Q: What does r²SCAN+rVV10 give for tetragonal NaBa<sub>2</sub>La<sub>5</sub>Zn<sub>16</sub>Al<sub>8</sub> (space group P4/mmm, no. 123)?
A: The volume is 22 Å³/atom.

Task: estimate the OFR2 result for PtSi2 (space group Fm-3m).
Answer: density of states within about 0.4 eV of the Fermi level 0.296 states/eV per atom

Q: What does r²SCAN with HSE06 band edges give for Ge vacancy in CaMg3GeN4 (space group Cm) (in equilibrium with the phases into which the crystal would decompose)?
A: The formation energy with Fermi level at valence band top (charge +2) is 2.24 eV, the formation energy with Fermi level at valence band top (charge +1) is 3.22 eV, the formation energy with Fermi level at valence band top (charge 0) is 4.13 eV, the formation energy with Fermi level at valence band top (charge -1) is 6.20 eV, the formation energy with Fermi level at valence band top (charge -3) is 9.14 eV and the formation energy with Fermi level at valence band top (charge -4) is 11.33 eV.

Task: estimate the HSE06 + spin-orbit coupling result for the Hg<sub>0.5625</sub>Cd<sub>0.4375</sub>S<sub>0.125</sub>Se<sub>0.875</sub>/cadmium selenide heterojunction grown on ZnTe(001).
Answer: electron barrier from the first layer into the second 0.649 eV, hole barrier from the first layer into the second 0.264 eV, calculated first layer's gap 0.469 eV and calculated second layer's gap 1.381 eV

Q: What does r²SCAN+rVV10 give for trigonal SrHgNpI<sub>6</sub> (space group P312, no. 149)?
A: The energy above hull is 138 meV/atom, the cohesive energy is 3.01 eV/atom, the density is 5.13 g/cm³ and the formation energy with spin-orbit coupling is -1.171 eV/atom.

Task: estimate the DFT-r2SCAN result for La4IrCu3 (space group Pmm2).
Answer: mean Bader basin volume (La) 25.0 Å³, mean Bader basin volume (Ir) 28.7 Å³ and mean Bader basin volume (Cu) 23.3 Å³

Q: What does PET-OMat-S (machine-learned potential) give for tetragonal ordered Ba<sub>0.25</sub>Ca<sub>0.75</sub>MgPH (space group I4mm, no. 107)?
A: The transverse speed of sound in a polycrystal is 3.167 km/s and the elastic Debye temperature is 393.2 K.

Q: What does r²SCAN+rVV10 give for orthorhombic Ag<sub>3</sub>At<sub>2</sub>Cl (space group Imm2, no. 44)?
A: The field gradient Vzz (At) is -29.8 ×10²¹ V/m², the field gradient's asymmetry (At) is 0.06, the field gradient Vzz (Cl) is -4.30 ×10²¹ V/m², the field gradient's asymmetry (Cl) is 0.16, the quadrupole coupling size (Cl) is 8.50 MHz and the highest NQR line (Cl) is 4.27 MHz.

Q: What does DFT-r2SCAN give for trigonal YMgNi<sub>2</sub>Ga<sub>2</sub> (space group P-3m1, no. 164)?
A: The colour CIELAB (L*) is 79, the colour CIELAB (a*) is 4, the colour CIELAB (b*) is 10 and the colour CIELAB (C*) is 11.

Task: estimate the r²SCAN+U result for monoclinic Ba<sub>3</sub>Cr<sub>2</sub>O<sub>8</sub> (space group C2, no. 5).
Answer: mean Bader basin volume (Ba) 22.9 Å³, mean Bader basin volume (Cr) 7.5 Å³ and mean Bader basin volume (O) 15.0 Å³

Task: estimate the DFT-r2SCAN result for tetragonal Sc<sub>2</sub>S (space group P4/nmm, no. 129).
Answer: elongation of the equilibrium shape 1, flatness of the equilibrium shape 1.56, share of the equilibrium shape on its main form of face 53 %, mean surface energy of the equilibrium shape 0.764 J/m², formation energy of a 5 nm particle -1.247 eV per atom and sphericity of the equilibrium shape 0.80

Task: estimate the DFT-r2SCAN result for tetragonal La<sub>2</sub>MnNi<sub>3</sub>Sb<sub>4</sub> (space group P-4m2, no. 115).
Answer: mean Bader charge (La) 1.53 e, mean Bader charge (Mn) 0.50 e, mean Bader charge (Ni) -0.41 e and mean Bader charge (Sb) -0.58 e

Task: estimate the DFT-r2SCAN result for tetragonal ordered CaRh<sub>2</sub>In<sub>0.5</sub>Ga<sub>1.5</sub> (space group P-4m2, no. 115).
Answer: formation energy -0.7 eV/atom

Q: What does r²SCAN+rVV10 give for the (001) surface of orthorhombic BaLaCuSe<sub>3</sub> (space group Pnma, no. 62) (outermost layer Ba, subsurface Se)?
A: The outer atoms move out from slab middle (Ba) is -0.55 Å.

Task: estimate the QSGW result for B1 NaCl.
Answer: calculated smallest direct gap 9.382 eV
Measurements on it find a band gap of 8.6 eV (298 K).

Task: estimate the r²SCAN+rVV10 result for monoclinic KCuAu<sub>2</sub>S<sub>2</sub> (space group C2/m, no. 12).
Answer: electrons per atom (filled shells, K 3p) 6.0, band centre from the valence band top (filled shells, K 3p) -14.40 eV, electrons per atom (filled shells, Cu 3d) 9.7, band centre from the valence band top (filled shells, Cu 3d) -2.42 eV, electrons per atom (filled shells, Au 5d) 9.6 and band centre from the valence band top (filled shells, Au 5d) -4.18 eV

Q: What does r²SCAN+rVV10 give for orthorhombic V<sub>2</sub>MoO<sub>8</sub>(010) grown on tetragonal InGaP<sub>2</sub>(100) [zincblende (110)]?
A: The shortest distance across is 1.64 Å.

Task: estimate the r²SCAN+U+rVV10 result for orthorhombic Tl<sub>2</sub>VBrCl<sub>5</sub> (space group Imm2, no. 44).
Answer: magnetic moment 0.0 μB/atom

Task: estimate the DFT-r2SCAN result for the (001) surface of Li4SeO5 (space group C2/c) (ending in Li over O and Li).
Answer: calculated gap at face 3.47 eV

Task: estimate the HSE06+D3 result for wurtzite AlSb (space group P6<sub>3</sub>mc, no. 186).
Answer: magnetic moment 0.0 μB/atom

Q: What does DFT-r2SCAN give for monoclinic La<sub>2</sub>Cr<sub>2</sub>Ge<sub>2</sub>N (space group C2/m, no. 12)?
A: The magnetic moment is 0.0 μB/atom.

Task: estimate the DFT-r2SCAN result for orthorhombic CaMgAuAl (space group Amm2, no. 38).
Answer: nearest neighbours (Au–Al) 2.67 Å, nearest neighbours (Mg–Au) 2.70 Å and nearest neighbours (Ca–Au) 2.89 Å

Q: What does DFT-r2SCAN give for monoclinic Ta<sub>2</sub>RuPd<sub>6</sub> (space group C2/m, no. 12)?
A: The mean interband ε2 from 800 to 2500 nm is 47.

Task: estimate the DFT-r2SCAN result for orthorhombic NiAsTe (space group Pmn2<sub>1</sub>, no. 31).
Answer: field gradient Vzz (As) 16.9 ×10²¹ V/m², field gradient's asymmetry (As) 0.15, quadrupole coupling size (As) 127 MHz, highest NQR line (As) 63.9 MHz, field gradient Vzz (Ni) 2.22 ×10²¹ V/m² and field gradient's asymmetry (Ni) 0.06

Q: What does DFT-r2SCAN give for hexagonal Fe<sub>3</sub>Pb<sub>2</sub>Ge (space group P-6m2, no. 187)?
A: The density of states within about 0.4 eV of the Fermi level is 0.505 states/eV per atom, the spin polarisation near the Fermi level is -9.71 % and the largest spin moment on one atom is 2.496 μB.

Task: estimate the DFT-r2SCAN result for orthorhombic SrMgAu (space group Pnma, no. 62).
Answer: field gradient Vzz (Sr) 3.30 ×10²¹ V/m², field gradient's asymmetry (Sr) 0.27, quadrupole coupling size (Sr) 24.3 MHz, highest NQR line (Sr) 4.03 MHz, field gradient Vzz (Mg) -0.37 ×10²¹ V/m² and field gradient's asymmetry (Mg) 0.29

Task: estimate the DFT-r2SCAN result for orthorhombic CsNbTeO<sub>6</sub> (space group Imma, no. 74).
Answer: bulk modulus 128 GPa

Q: What does DFT-PBEsol give for trigonal PdAuIn<sub>2</sub> (space group P-3m1, no. 164) (+1.5% (0001) biaxial strain) (remark: without LO-TO splitting)?
A: The highest zone-center phonon is 203 cm-1.

Q: What does DFT-r2SCAN give for monoclinic Au<sub>4</sub>In (space group C2/m, no. 12)?
A: The elastic constant (C11) is 150 GPa, the elastic constant (C12) is 126 GPa, the elastic constant (C13) is 122 GPa, the elastic constant (C22) is 149 GPa, the elastic constant (C23) is 126 GPa and the elastic constant (C33) is 146 GPa.

Task: estimate the DFT-r2SCAN result for the (10-15) surface of trigonal Li<sub>3</sub>GeS<sub>2</sub> (space group P-3m1, no. 164) (remark: may be polar).
Answer: surface energy 0.5 J/m2

Q: What does DFT-r2SCAN give for tetragonal Ti<sub>9</sub>Ga<sub>2</sub>Al (space group P4/mmm, no. 123)?
A: The bulk modulus is 112 GPa.

Task: estimate the the RPA on the volume (on r²SCAN's orbitals) result for orthorhombic Th<sub>3</sub>Si<sub>4</sub> (space group Immm, no. 71).
Answer: volume by the RPA 22.39 Å³ per atom